Simulation summary

We ran r²SCAN on LaCeCu2O2Te2 in P4mm and found that its cohesion energy is 5.28 eV per atom, its density is 7.13 g/cm³ and its ΔE_f with SOC is -2.036 eV per atom.
We ran r²SCAN on CaSc₂Cu₃ in P4/mmm and found that its abs. cross section per particle volume (small sphere in water, 400–700 nm) is 30 μm²/μm³ and its abs. cross section per particle volume (small sphere in water, 700–1350 nm) is 8.2 μm²/μm³.
We ran r2SCAN+rVV10 on a TbTe(100)/K₂MgH₄(001) stack and found that its shortest distance across the interface is 2.19 Å and its interfacial dipole energy is 2.41 eV.
When Cu3Au3Zn in P63/m is calculated with r²SCAN, the perceptual lightness L* is 88, the redness (a*) is 1, the CIELAB yellow-blue coordinate b* is 9 and the C*_ab is 9.
When Zn₃(PO₄)₂ in P1̄ is calculated with HSE, the calculated electronic band gap is 5.24 eV.
When Ag₄In₂Al in Cm is calculated with r²SCAN, the Ag 4d partial density of states at the Fermi level per eV per Ag atom is 0.049, the In 5s partial density of states at the Fermi level per eV per In atom is 0.14, the In 5p partial density of states at the Fermi level per eV per In atom is 0.33 and the Al 3p partial density of states at the Fermi level per eV per Al atom is 0.30.
When substitutional Sr on the Y site in cubic Y₂O₃ (site 8a at 0 0 0) is calculated with HSE (remark: further charges may be stable), the trap level E_t − E_v (0/+) is 0.17 eV, the donor ionization energy (0/+) is 5.48 eV, the acceptor ionization energy (-/0) is 0.65 eV and the trap depth E_c − E_t (-/0) is 5.00 eV.
When Rb₃Na(CO₃)₂ in P3̄m1 is calculated with r2SCAN + spin-orbit coupling, the valence-band spin-splitting energy is 0.00 meV, the valence-band linear Rashba/Dresselhaus spin-splitting coefficient is 0.00 eV Å, the SOC-induced conduction-band spin splitting is 0.00 meV and the spin-splitting coefficient α_CB is 0.00 eV Å.